BaSrSnTe3 (C2)
functional: PET-MAD-S 1.6 (machine-learned potential)
volume of the unit cell (24 atoms): 919.5 Å³
volume per atom: 38.31 Å³

Sc2PSb (P63/mmc)
functional: PET-OMat-S (machine-learned potential)
volume of the unit cell: 175.4 Å³
number of formula units Z: 2

Hf2PdAu3 (P4mm)
functional: HISS
volume of the unit cell (6 atoms): 107.2 Å³

FeGa$_4$ (P4/mmm, no. 123)
functional: HSE
remark: doubtful
volume of the unit cell (5 atoms): 88.77 Å³

In$_2$Ga$_2$ZnCuO$_8$ (Pm, no. 6)
functional: r²SCAN
volume of the unit cell: 163.5 Å³
number of atoms in the cell: 14

Mg$_3$CdO$_4$ (Pmmm, no. 47)
functional: HSE
volume of the unit cell: 82.97 Å³
number of formula units Z: 1

PbGe$_4$SiN$_8$ (C2/m, no. 12)
functional: GGA-PBE
volume of the unit cell: 304.5 Å³
number of formula units Z: 2

WVS3Se (P3m1)
functional: HSE06+D3(BJ)
volume of the unit cell: 102.5 Å³
number of formula units Z: 1
volume per atom: 17.09 Å³

SnGe4SeTe4 (Cm)
functional: DFT-LDA
volume of the unit cell: 522.3 Å³
number of formula units Z: 2

BaVTeO$_6$ (P-31c, no. 163)
functional: r2SCAN+rVV10
volume of the unit cell: 264.4 Å³
number of formula units Z: 2

SnAu$_2$SbBi$_2$ (Cm, no. 8)
functional: GGA-PBEsol
volume of the unit cell: 322.2 Å³
number of atoms in the cell: 12
volume per atom: 26.85 Å³

2H-tungsten disulfide (P6$_3$/mmc, no. 194)
functional: r2SCAN+rVV10
volume of the unit cell (Z = 2): 110.0 Å³